{"formula": "SrSnV2O8", "sg": "C2/c", "case": "interstitial H, in the growth that favours it most", "xc": "r2SCAN with HSE06 band edges", "midgap formation energy [eV]": -0.06}
{"formula": "Y-Fe-Al compound Y₂FeAl₃", "sg": "#166", "xc": "r2SCAN", "E_f [eV/atom]": -0.4}
{"formula": "Sr2CaAs4", "sg": "Fdd2", "xc": "r2SCAN+rVV10", "E_f [eV/atom]": -1.1}
{"formula": "Sc-Ga-Al compound ScGa₂Al₆", "sg": "#12", "xc": "r2SCAN", "mean Bader effective charge QB of Sc [e]": 1.34, "mean Bader effective charge QB of Ga [e]": -0.93, "mean Bader effective charge QB of Al [e]": 0.09}
{"formula": "titanium cobalt ruthenium silicide (Ti₃Co₂RuSi₃)", "sg": "#8", "xc": "PET-OMat-S (machine-learned potential)", "average volume per atom [Å³/atom]": 15}
{"formula": "Cd3Pd3Zn2", "sg": "Immm", "xc": "PET-MAD-S 1.6 (machine-learned potential)", "θD from elastic constants [K]": 241.2}
{"formula": "Sc2Ni2Zn", "sg": "Immm", "case": "-2.25% biaxial strain in the (010) plane, other dimensions held", "xc": "r2SCAN", "mean nearest-neighbor separation [Å]": 2.454, "minimum first-shell distance around Zn [Å]": 2.441, "maximum distance from Zn to its first-shell neighbors [Å]": 2.441}
{"formula": "Sb₂S", "sg": "#11", "xc": "r2SCAN+D4", "bulk modulus [GPa]": 17}